Sr2Ag6Al3 (R-3c)
functional: r2SCAN
field gradient Vzz (Sr): 1.98 ×10²¹ V/m²
field gradient's asymmetry (Sr): 0.00
quadrupole coupling size (Sr): 14.6 MHz
highest NQR line (Sr): 2.44 MHz
field gradient Vzz (Ag): 10.3 ×10²¹ V/m²
field gradient's asymmetry (Ag): 0.72

rhombohedral Rb2Sn(IO3)6 (R-3, no. 148)
functional: r2SCAN
field gradient Vzz (Rb): 3.00 ×10²¹ V/m²
field gradient's asymmetry (Rb): 0.00
quadrupole coupling size (Rb): 9.70 MHz
highest NQR line (Rb): 4.85 MHz
field gradient Vzz (Sn): -1.22 ×10²¹ V/m²
field gradient's asymmetry (Sn): 0.00

tetragonal barium palladium zinc germanide (Ba2PdZn3Ge4) (P-4m2, no. 115)
functional: r2SCAN
field gradient Vzz (Ba): -2.30 ×10²¹ V/m²
field gradient's asymmetry (Ba): 0.12
quadrupole coupling size (Ba): 13.1 MHz
highest NQR line (Ba): 6.58 MHz
field gradient Vzz (Pd): 1.75 ×10²¹ V/m²
field gradient's asymmetry (Pd): 0.00

tetragonal ThTcAsN (P4/nmm, no. 129)
functional: r2SCAN
field gradient Vzz (N): 0.76 ×10²¹ V/m²
field gradient's asymmetry (N): 0.00
quadrupole coupling size (N): 0.374 MHz
highest NQR line (N): 0.281 MHz

monoclinic Ag-Au-Zn compound AgAu2Zn6 (C2/m, no. 12)
functional: r2SCAN
field gradient Vzz (Ag): 7.90 ×10²¹ V/m²
field gradient's asymmetry (Ag): 0.56

orthorhombic GeVTe4 (Cmc2_1, no. 36)
functional: r²SCAN+rVV10
field gradient Vzz (Ge): -10.6 ×10²¹ V/m²
field gradient's asymmetry (Ge): 0.29
quadrupole coupling size (Ge): 50.3 MHz
highest NQR line (Ge): 8.33 MHz
field gradient Vzz (V): 3.25 ×10²¹ V/m²
field gradient's asymmetry (V): 0.31

rhombohedral RaMg2(AsO4)2 (R-3, no. 148)
functional: r2SCAN
field gradient Vzz (Ra): 27.1 ×10²¹ V/m²
field gradient's asymmetry (Ra): 0.00
field gradient Vzz (Mg): -0.133 ×10²¹ V/m²
field gradient's asymmetry (Mg): 0.00
quadrupole coupling size (Mg): 0.638 MHz
highest NQR line (Mg): 0.191 MHz

rhombohedral calcium hafnium selenide (CaHf4Se8) (R-3m, no. 166)
functional: r²SCAN+rVV10
field gradient Vzz (Ca): -0.39 ×10²¹ V/m²
field gradient's asymmetry (Ca): 0.00
quadrupole coupling size (Ca): 0.386 MHz
highest NQR line (Ca): 0.083 MHz